First-principles data

| formula | space group | system | functional | result |
|---|---|---|---|---|
| Ba2Pt3ZnGa4 | P-4m2 | - | DFT-r2SCAN | quadrupole coupling size (Zn) 1.52 MHz; highest NQR line (Zn) 0.457 MHz |
| Sr3ZnPdO6 | R-3c | Zn vacancy | DD-RSH-CAM | transition level above valence band (+2/+1) 1.15 eV; transition level below conduction band (+2/+1) 4.18 eV; transition level above valence band (-1/-2) 2.06 eV; transition level below conduction band (-1/-2) 3.26 eV |